Calculated properties

AgNi2IO6 (R3) by r²SCAN+U -> basal-plane hole effective mass 6.6 m₀, hole effective mass along c 11 m₀
YScMg14 (P4/mmm) by r2SCAN meta-GGA -> hyperbolic window width 0.00 eV, mean ε2 over 800–2500 nm (interband only, no Drude term) 61
Hf2CO (P4/nmm) by GAM -> elastic stiffness c33 354.4 GPa, elastic stiffness c44 67.17 GPa, Poisson's ratio (Voigt–Reuss–Hill average) 0.270, polycrystalline longitudinal sound velocity 5.028 km s⁻¹, polycrystalline shear wave velocity 2.822 km s⁻¹, Debye temperature from elastic constants 405.4 K
La4Ga6O15 (Ima2) by r2SCAN meta-GGA -> average frequency weighted by the La partial VDOS 131 cm-1, average frequency weighted by the Ga partial VDOS 248 cm-1, average frequency weighted by the O partial VDOS 425 cm-1
Ba6Sc2Ga4O15 (P2/c) by r2SCAN meta-GGA -> energy above the ground-state hull 3 meV atom⁻¹, cohesion energy 5.63 eV per atom, density ρ 5.71 g/cm^3
BiU3N4 (P4/mmm) by r2SCAN meta-GGA -> imaginary part of the interband dielectric function at 3 eV 12, imaginary part of the interband dielectric function at 5 eV 7.4
ZnC2O4N4H6 (Pc) by r²SCAN+rVV10 -> elastic tensor component C11 40.6 GPa, elastic tensor component C12 16.1 GPa, elastic tensor component C13 33.1 GPa, elastic tensor component C22 55.4 GPa, elastic tensor component C23 26.7 GPa, elastic tensor component C33 72.9 GPa
ordered Cd0.2Zn0.8S0.4Te0.6 (R3m) by Stillinger-Weber (force field) -> cell volume per atom 26 Å3/atom
Zr2Pd3Cu (P4mm) by r2SCAN meta-GGA -> reflectance dip wavelength 700 nm, reflectivity at the dip 34 %
BaNiF4 (Cmc21) by r²SCAN+U -> n-type DOS effective mass 12 m₀, effective density of states in the conduction band at 300 K 9.8e+20 per cm³, energy separation to the next conduction band of the same spin 0.00 eV, effective mass of a hole (m*_h) 10 m₀, effective hole mass for density of states calculations 11 m₀, hole effective density of states (Nv) at 300 K 9.7e+20 per cm³
C14H24CuN2O10S4 (P-1) by r²SCAN+rVV10 -> site-projected magnetic moment of N 0.05 μ_B, site-projected magnetic moment of Cu 0.67 μ_B
InV2O6 (P-1), at 600 K by r²SCAN+U -> force from third-order IFCs as % of that from second-order IFCs at classical thermal displacements 21, four-phonon percentage of the total scattering rate of heat-carrying phonons 11, percentage contribution of tunneling to thermal conductivity 31
Sr6Au5As (Immm) by HSE06 hybrid DFT -> computed band gap in the presence of spin-orbit coupling 0.00 eV
La2Mn2Se5 (Ima2) by r²SCAN+rVV10 -> V_zz(La) -5.62 ×10²¹ V/m², (V_xx − V_yy)/V_zz at the La site 0.71, magnitude of the La quadrupole coupling constant 28.0 MHz, highest nuclear quadrupole resonance frequency of lanthanum 5.68 MHz
YBS3 (P21/c), mobile electrons by r²SCAN + SOC -> thermoelectric power at 300 K and a carrier density of 1e+18 cm⁻³ -572 μV/K, thermoelectric power at 300 K and a carrier density of 1e+19 cm⁻³ -376 μV/K, thermoelectric power at 300 K and a carrier density of 1e+20 cm⁻³ -198 μV/K, thermoelectric power at 300 K and a carrier density of 1e+21 cm⁻³ -78 μV/K
V5MnSi2 (P-4m2), point defect Ni_{Si}, 1 in 8 by DFT (PBEsol) -> N(E) within ~0.4 eV of E_F 0.935 states/eV per atom